We ran DFT-r2SCAN on Ba2GeSi2 in C2/m and found that its spectral position of the reflectivity minimum is 540 nm and its reflectance at the local minimum of the reflection spectrum is 38 %.

We ran DFT-r2SCAN on trigonal SrMgAg2Sn2 in No. 164 and found that its spectral position of the reflectivity minimum is 540 nm and its reflectance at the local minimum of the reflection spectrum is 36 %.